- MgAgCu2 [P4/mmm]: PET-OMat-S (machine-learned potential) unit cell volume 59.53 Å³, number of atoms in the cell 4
- YNiSi3 [Cmmm]: r²SCAN0 unit cell volume (20 atoms) 319.8 Å³